First-principles data

- amorphous Hf34.9Al1.9Si1.9O30.6N30.6: r2SCAN+rVV10 (remark: a learned potential made the glass; this method failed its lab check; its conductivities tend to be low) Allen–Feldman thermal conductivity κ_AF at 300 K 0.790 W/mK, thermal diffusivity D at T = 300 K 0.323 mm²/s
- amorphous Hf37.8O35.5N26.7: r2SCAN+rVV10 (remark: a learned potential made the glass; this method failed its lab check; its conductivities tend to be low) Allen–Feldman thermal conductivity κ_AF at 300 K 0.820 W/mK, thermal diffusivity D at T = 300 K 0.334 mm²/s
- amorphous Hf57La43 oxide: r2SCAN+rVV10 (remark: a learned potential made the glass; this method failed its lab check; its conductivities tend to be low) Allen–Feldman thermal conductivity κ_AF at 300 K 0.778 W/mK, thermal diffusivity D at T = 300 K 0.333 mm²/s
- amorphous zirconium lanthanum silicon oxide (Zr0.58La0.3Si0.12O1.85): r2SCAN+rVV10 (remark: a learned potential made the glass; this method failed its lab check; its conductivities tend to be low) Allen–Feldman thermal conductivity κ_AF at 300 K 0.822 W/mK, thermal diffusivity D at T = 300 K 0.356 mm²/s
- amorphous ZTO (Zn:Sn = 80:20): r2SCAN+rVV10 (remark: a learned potential made the glass; this method failed its lab check; its conductivities tend to be low) Allen–Feldman thermal conductivity κ_AF at 300 K 0.782 W/mK, thermal diffusivity D at T = 300 K 0.291 mm²/s
- amorphous Si:H (40 at.% H, ρ = 2.170 g/cm³): r2SCAN+rVV10 (remark: a learned potential made the glass; this method failed its lab check; its conductivities tend to be low) Allen–Feldman thermal conductivity κ_AF at 300 K 0.590 W/mK, thermal diffusivity D at T = 300 K 0.308 mm²/s
- amorphous Hf38.1O33.4N28.5: r2SCAN+rVV10 (remark: a learned potential made the glass; this method failed its lab check; its conductivities tend to be low) Allen–Feldman thermal conductivity κ_AF at 300 K 0.773 W/mK, thermal diffusivity D at T = 300 K 0.324 mm²/s
- amorphous Si61La34Al5 oxynitride with 19% N: r2SCAN+rVV10 (remark: a learned potential made the glass; this method failed its lab check; its conductivities tend to be low) Allen–Feldman thermal conductivity κ_AF at 300 K 0.679 W/mK, thermal diffusivity D at T = 300 K 0.341 mm²/s
- amorphous Si0.581N0.419:H (26 at.% H, ρ = 2.495 g/cm³): r2SCAN+rVV10 (remark: a learned potential made the glass; this method failed its lab check; its conductivities tend to be low) Allen–Feldman thermal conductivity κ_AF at 300 K 0.873 W/mK, thermal diffusivity D at T = 300 K 0.441 mm²/s
- amorphous In49W19Sn18Zn14 oxide: r2SCAN+rVV10 (remark: a learned potential made the glass; this method failed its lab check; its conductivities tend to be low) Allen–Feldman thermal conductivity κ_AF at 300 K 0.695 W/mK, thermal diffusivity D at T = 300 K 0.288 mm²/s
- amorphous Te-As (23 at.% As, balance Te): r2SCAN+rVV10 (remark: a learned potential made the glass; this method failed its lab check; its conductivities tend to be low) Allen–Feldman thermal conductivity κ_AF at 300 K 0.136 W/mK, thermal diffusivity D at T = 300 K 0.117 mm²/s
- amorphous Hf24.8Y8Mg7.2O42N18: r2SCAN+rVV10 (remark: a learned potential made the glass; this method failed its lab check; its conductivities tend to be low) Allen–Feldman thermal conductivity κ_AF at 300 K 0.784 W/mK, thermal diffusivity D at T = 300 K 0.322 mm²/s
- amorphous B3C2 (ρ = 1.830 g/cm³): r2SCAN+rVV10 (remark: a learned potential made the glass; this method failed its lab check; its conductivities tend to be low) Allen–Feldman thermal conductivity κ_AF at 300 K 1.32 W/mK, thermal diffusivity D at T = 300 K 0.683 mm²/s
- amorphous S-As (39 at.% As, balance S): r2SCAN+rVV10 (remark: a learned potential made the glass; this method failed its lab check; its conductivities tend to be low) Allen–Feldman thermal conductivity κ_AF at 300 K 0.185 W/mK, thermal diffusivity D at T = 300 K 0.130 mm²/s
- amorphous hafnium zirconium aluminum oxide (Hf0.67Zr0.25Al0.08O1.96): r2SCAN+rVV10 (remark: a learned potential made the glass; this method failed its lab check; its conductivities tend to be low) Allen–Feldman thermal conductivity κ_AF at 300 K 0.889 W/mK, thermal diffusivity D at T = 300 K 0.346 mm²/s
- amorphous titanium hafnium yttrium oxide (Ti0.44Hf0.32Y0.24O1.88): r2SCAN+rVV10 (remark: a learned potential made the glass; this method failed its lab check; its conductivities tend to be low) Allen–Feldman thermal conductivity κ_AF at 300 K 0.920 W/mK, thermal diffusivity D at T = 300 K 0.360 mm²/s
- amorphous In11Se89: r2SCAN+rVV10 (remark: a learned potential made the glass; this method failed its lab check; its conductivities tend to be low) Allen–Feldman thermal conductivity κ_AF at 300 K 0.140 W/mK, thermal diffusivity D at T = 300 K 0.107 mm²/s
- amorphous aluminum phosphorus oxide (Al0.7P0.3O1.8): r2SCAN+rVV10 (remark: a learned potential made the glass; this method failed its lab check; its conductivities tend to be low) Allen–Feldman thermal conductivity κ_AF at 300 K 1.04 W/mK, thermal diffusivity D at T = 300 K 0.483 mm²/s
- amorphous Si0.132C0.868:H (32 at.% H, ρ = 2.151 g/cm³): r2SCAN+rVV10 (remark: a learned potential made the glass; this method failed its lab check; its conductivities tend to be low) Allen–Feldman thermal conductivity κ_AF at 300 K 1.05 W/mK, thermal diffusivity D at T = 300 K 0.556 mm²/s
- amorphous Si26.7Al12.3Y2.1O26.5N32.4: r2SCAN+rVV10 (remark: a learned potential made the glass; this method failed its lab check; its conductivities tend to be low) Allen–Feldman thermal conductivity κ_AF at 300 K 1.17 W/mK, thermal diffusivity D at T = 300 K 0.559 mm²/s
- amorphous B44Ge36Si20 oxide: r2SCAN+rVV10 (remark: a learned potential made the glass; this method failed its lab check; its conductivities tend to be low) Allen–Feldman thermal conductivity κ_AF at 300 K 0.499 W/mK, thermal diffusivity D at T = 300 K 0.293 mm²/s
- amorphous La41.5O50.9N7.6: r2SCAN+rVV10 (remark: a learned potential made the glass; this method failed its lab check; its conductivities tend to be low) Allen–Feldman thermal conductivity κ_AF at 300 K 0.706 W/mK, thermal diffusivity D at T = 300 K 0.354 mm²/s
- amorphous Al oxynitride with 40% N: r2SCAN+rVV10 (remark: a learned potential made the glass; this method failed its lab check; its conductivities tend to be low) Allen–Feldman thermal conductivity κ_AF at 300 K 1.57 W/mK, thermal diffusivity D at T = 300 K 0.656 mm²/s
- amorphous Te-Ga (23 at.% Ga, balance Te): r2SCAN+rVV10 (remark: a learned potential made the glass; this method failed its lab check; its conductivities tend to be low) Allen–Feldman thermal conductivity κ_AF at 300 K 0.121 W/mK, thermal diffusivity D at T = 300 K 0.105 mm²/s